| formula | space group | theory | result |
|---|---|---|---|
| NaNiInCl6 | P-31c | r2SCAN+U | hull distance 3 meV/atom; volumetric mass density 3.16 g/cm³ |
| Sc6TeSe5 | C2/m | r2SCAN, with independent particles | imaginary part of the film's refractive index at 365 nm 0.76; index of refraction of the film at 365 nm 2.41 |